First-principles data

With PET-OMAD-S (machine-learned potential), we obtain for rock-salt InTe (ε = +2.4% along [111], all other strain components zero) a strain energy per atom of 3.153 meV atom⁻¹ and a σ (uniaxial, tension positive) of 1.408 GPa.
Calculations on AuSb₂ (#58) with r²SCAN+rVV10 yield an orbital-resolved DOS at E_F for Au 5d (eV⁻¹ per Au atom) of 0.17, an orbital-resolved DOS at E_F for Sb 5s (eV⁻¹ per Sb atom) of 0.076 and an orbital-resolved DOS at E_F for Sb 5p (eV⁻¹ per Sb atom) of 0.46.
Calculations on MgBeZn₂Te₄ (#6) with PBEsol yield an ε_s of 10.
With r²SCAN's bands fitted to HSE06's (with spin-orbit coupling), we obtain for C (Immm) a HSE06+SOC band gap of the bands used of 1.36 eV.
Calculations on Sr₂Ga₇Sn (#115) with r2SCAN yield a formation enthalpy of -0.4 eV/atom.
With r2SCAN, we obtain for half-Heusler TaRhSn a formation enthalpy of -0.5 eV/atom.
With r2SCAN, we obtain for ZrFeCoAl (#216) a mean net atomic charge of Zr from Bader analysis of 1.33 e, a mean net atomic charge of Fe from Bader analysis of -1.13 e, a mean net atomic charge of Co from Bader analysis of -1.30 e and a mean net atomic charge of Al from Bader analysis of 1.11 e.
Calculations on Y₃InTe (#11) with r²SCAN+rVV10 yield an unscreened Drude plasma energy of 2.15 eV, a minimum Drude plasma frequency over polarization directions of 1.52 eV, a lowest-energy plasmon of 13.76 eV, an opaque-surface solar absorptance α_sol of 52 %, a T_vis of a 10 nm film of 38 % and a hyperbolic bandwidth of 0.00 eV.
With r2SCAN, we obtain for Ni₅GaAl₂ (#65) an unscreened Drude plasma energy of 3.98 eV, a minimum Drude plasma frequency over polarization directions of 3.61 eV, a lowest-energy plasmon of 18.63 eV, a −Re(ε)/Im(ε) at a wavelength of 633 nm of 0.54, an opaque-surface solar absorptance α_sol of 39 % and a T_vis of a 10 nm film of 29 %.
Calculations on Hf2PtZn (P4/mmm) with r2SCAN yield an average Bader volume of Hf of 14.7 Å^3, an average Bader volume of Pt of 24.0 Å^3 and an average Bader volume of Zn of 18.3 Å^3.
Calculations on ErAgPb (#189) with r²SCAN + SOC (remark: The undoped crystal's own electrons and holes change the coefficient by 10 μV/K or more up to 10²⁰ per cm³ at 300 K, up to 10²¹ at 600 K and up to 10²¹ at 900 K, and the second set's often at heavier doping and lower temperature too. Those values, of which some even have their sign reversed, hang on the overlap, and on giving electrons and holes the same relaxation time. r2SCAN can close a real gap. In the DFT code and without spin-orbit coupling, HSE06 gives these bands no gap) yield an intrinsic thermopower at room temperature with a scattering rate proportional to the density of states of -8 uV/K, an intrinsic thermopower at 600 K with a scattering rate proportional to the density of states of -14 uV/K and an intrinsic thermopower at 900 K with a scattering rate proportional to the density of states of -12 uV/K.
With r²SCAN with HSE06 band edges, we obtain for a Lu/GaP(100) Schottky junction (remark: this method failed a lab check: a barrier's change between two contacts on one III–V crystal; this method failed a lab check: a barrier's change between two nitrides or other such compounds on Si or Ge) a Schottky barrier to the conduction band of 0.783 eV and a Schottky barrier to the valence band of 1.45 eV.
With HSEsol, we obtain for AgAlSe₂ (112̄0) (#156) (film 7.4 angstroms in thickness) a surface electron affinity of 3.4 eV.
With r2SCAN, we obtain for TiIr4Zn2Sn (P4/mmm) an unscreened Drude plasma energy of 3.80 eV, a minimum Drude plasma frequency over polarization directions of 3.34 eV, a lowest-energy plasmon of 18.98 eV, an opaque-surface solar absorptance α_sol of 47 %, a T_vis of a 10 nm film of 17 % and a hyperbolic bandwidth of 0.00 eV.
With r2SCAN, we obtain for ZnAlPSe (112̄0) (#160) a specific surface energy of 0.7 J m-2.
With HSE06, we obtain for Rb₃Cu₅O₄ (#14) a theoretical min. direct gap of 3.01 eV and a theoretical band gap in the presence of spin-orbit coupling of 3.00 eV.
Calculations on SrCa2Mg3 (P4/mmm) with r2SCAN yield an unscreened Drude plasma energy of 5.14 eV, a minimum Drude plasma frequency over polarization directions of 4.96 eV, a lowest-energy plasmon of 9.48 eV, a −Re(ε)/Im(ε) at a wavelength of 633 nm of 0.53, an opaque-surface solar absorptance α_sol of 32 % and a T_vis of a 10 nm film of 39 %.
Calculations on Hf3VC4 (Pmmm) with PET-OMat-S (machine-learned potential) yield a wavenumber of the lowest-lying optical phonon at the Brillouin zone centre (negative if imaginary) of 79.72 cm-1.
Calculations on Na₃FeB₄O₉ (#11) with r²SCAN+U yield an average Bader volume of Na of 8.6 Å^3, an average Bader volume of Fe of 9.6 Å^3, an average Bader volume of B of 1.4 Å^3 and an average Bader volume of O of 15.8 Å^3.
Calculations on Zr₈C₂O (#12) with r2SCAN yield a bulk resistivity times mean free path along the axis where the product is largest of 34.9 ×10⁻¹⁶ Ω m².
Calculations on Cs₃MnCl₅ (#140) with r2SCAN yield a shear modulus (VRH average) of 7.64 GPa, an aggregate Young's modulus Y (VRH) of 19.28 GPa, an elastic constant C11 of 19.83 GPa, an elastic constant C12 of 8.06 GPa, an elastic constant C13 of 11.09 GPa and an elastic constant C33 of 22.03 GPa.
Calculations on a PtCoO₂/Si(110) Schottky junction with r2SCAN yield an interface energy of -5.49 J m-2.
With r2SCAN, we obtain for ZrNbC₂ (#166) a T_c using a Morel–Anderson pseudopotential μ* of 0.10 of 9.4 K and a T_c using a Morel–Anderson pseudopotential μ* of 0.16 of 4.4 K.
Calculations on Ti₂Ni₃Cu₂ (#12) with r2SCAN yield a R(450 nm) of 55 %, a R(550 nm) of 58 %, a R(633 nm) of 56 % and a R(650 nm) of 56 %.
With r2SCAN, we obtain for Cs₂Pb₂(CO₃)TeF₂ (#187) a formation enthalpy of -1.8 eV/atom.
With rigid-ion Morse (force field), we obtain for Sr4ZnO5 (I4) (remark: without LO-TO splitting) a top zone-centre optical mode of 491 cm-1.
With r2SCAN, we obtain for Siᵢ migration in hexagonal La₂O₃ (neutral) (remark: this method missed its lab check) a ΔE_m for migration in the (0 0 1) plane of 0.98 eV.
Calculations on Ca2Pd5Zn2Bi (P4/mbm) with r2SCAN yield a CIELAB lightness of 80, an a* coordinate in CIELAB color space of 2, a b* of 1 and a CIELAB chroma of 2.
Calculations on Ti₃WIr₂ (#65) with r2SCAN yield an incompressibility of 233 GPa.
With r2SCAN, we obtain for MnFeRuAs (#216) an atomic volume of 13 A^3/atom.
With r2SCAN, we obtain for RbVWO₆ (#149) an E above hull of 100 meV atom⁻¹, a cohesion energy of 5.74 eV/atom, a ρ of 4.92 g/cm^3 and a formation enthalpy with spin-orbit coupling of -2.349 eV/atom.
With PBEsol, we obtain for B₇NSb₆ (#146) a wavenumber of the lowest-lying optical phonon at the Brillouin zone centre (negative if imaginary) of 123.8 cm-1, a mean clamped-ion dielectric constant of 12.77 and an isotropically averaged refractive index n(λ → ∞) of 3.573.